First-principles data

## Tl$_{4}$ICl$_{3}$ in Cm
rVV10 results
m$_{h}$* (harmonic average over directions): 0.483 m0
polycrystalline shear modulus in the Voigt-Reuss-Hill approximation: 6.20 GPa
VRH Young's modulus: 16.87 GPa
highest Γ-point phonon frequency of the simulation cell: 128.4 cm^-1
enthalpy of mixing ΔH$_{mix}$ from the Cmcm end members TlI and TlCl: 31.27 meV per atom
ν (Hill average): 0.361

## SiN (silicon mononitride) in Pbca
r²SCANh results
computed VBM–CBM gap: 3.33 eV

## Cs$_{2}$Gd$_{6}$N$_{2}$Te$_{7}$ in C2/m
r²SCAN+rVV10 results
46 component of the elastic stiffness tensor in Voigt notation: 0.7 GPa

## CaNiZn in Pnma
r2SCAN meta-GGA results
average Ca Bader charge: 1.32 e
average Ni Bader charge: -0.88 e
average Zn Bader charge: -0.43 e

## Ag$_{3}$AuSn$_{2}$ in P-3m1, at the lattice parameters of Pd$_{3}$AuSn$_{2}$
r2SCAN meta-GGA results
ρ$_{0}$ × λ (∥ c): 9.466 10⁻¹⁶ Ω m²

## SrCa8Sb6 in R-3
r²SCAN + SOC results
n$_{i}$(900 K): 5.3e+16 cm⁻³

## ReCoCu$_{2}$AuGe in C2/m
r2SCAN meta-GGA results
volume per atom: 13.7 Å³ per atom

## Zn2HfO4 in C2/m
HSE06 hybrid DFT results
computed min. direct gap: 4.55 eV
ρ: 6.86 g/cm^3
formation energy with respect to competing phases: 56 meV per atom

## SrY$_{2}$Se$_{4}$ in Pnma
r²SCAN+rVV10 results
remark: without LO-TO splitting
highest optical phonon frequency at Γ: 242 cm^-1

## Y$_{2}$Pt$_{9}$Al in Cmmm
r2SCAN meta-GGA results
partial DOS of Y 4d states at E$_{F}$ per eV and Y atom: 0.32
partial DOS of Pt 5d states at E$_{F}$ per eV and Pt atom: 0.44
partial DOS of Al 3p states at E$_{F}$ per eV and Al atom: 0.24

## Ca$_{3}$Zn$_{4}$ in Immm
r2SCAN meta-GGA results
cell parameter a: 4.022 Å
b-axis length: 4.402 Å
lattice constant c: 19.19 Å
ρ: 3.731 g/cm^3
mean nearest-neighbour distance: 2.793 Å
average distance d$_{avg}$ from Zn to the 2 nearest atoms: 2.554 Å

## MgZn2S3 in Imm2, N on S's site, site 2b at 0 0.5 0.23
r²SCAN with HSE06 band edges results
acceptor level (0/-1) above E$_{v}$: 0.91 eV
acceptor level (0/-1) below E$_{c}$: 2.78 eV